PbO2 (Pnma), Pd substituting for Pb, 1 in 8 / r2SCAN meta-GGA (remark: doubtful: the average over energy may be far from the value at the Fermi level itself, and can even change the other way) / density of states within about 0.4 eV of the Fermi level: 0.256 states/eV per atom
Ga₄LaMg (F4̄3m, No. 216) / r2SCAN meta-GGA / density of states within about 0.4 eV of the Fermi level: 0.648 states/eV per atom
PtMoTa₂ (P4/mmm, No. 123) / r2SCAN meta-GGA / density of states within about 0.4 eV of the Fermi level: 0.753 states/eV per atom
SnMnNa₂O₄ (P2/m, No. 10), spin-paired calculation / r2SCAN-L / density of states within about 0.4 eV of the Fermi level: 0.707 states/eV per atom
IrMgP (P2₁/c, No. 14), platinum atom occupying an iridium lattice site, 1 out of 8 / r2SCAN+rVV10 / density of states within about 0.4 eV of the Fermi level: 0.209 states/eV per atom
Y6PbGe3Si4 (P1), -3% biaxial strain in the (001) plane / DFT (PBEsol) / density of states within about 0.4 eV of the Fermi level: 0.410 states/eV per atom / energy relative to the unstrained cell: 22.95 meV/atom / mean in-plane stress, positive in tension: -5.988 GPa
YIn₃Sc₂Sb₆ (P3m1, No. 156) / DFT (PBEsol) / density of states within about 0.4 eV of the Fermi level: 0.488 states/eV per atom
Al₅RuW₂ (P4/mmm, No. 123) / HSE06 hybrid DFT / density of states within about 0.4 eV of the Fermi level: 0.412 states/eV per atom
GaLa₃O (C2/m, No. 12), neutral missing oxygen atom, 30 atoms per supercell / HSE06 hybrid DFT / density of states within about 0.4 eV of the Fermi level: 0.723 states/eV per atom
Co₂ScC (P6₂22, No. 180), under 7.5 GPa / DFT-LDA / density of states within about 0.4 eV of the Fermi level: 0.854 states/eV per atom
TiScGe (P4/nmm, No. 129) / DFT-LDA / density of states within about 0.4 eV of the Fermi level: 0.914 states/eV per atom
ZrHf₂N₂ (R3m, No. 160), neutral missing hafnium atom (site 1 of 2), 35 atoms per supercell / OFR2 (remark: doubtful: the average over energy may be far from the value at the Fermi level itself, and can even change the other way) / density of states within about 0.4 eV of the Fermi level: 0.551 states/eV per atom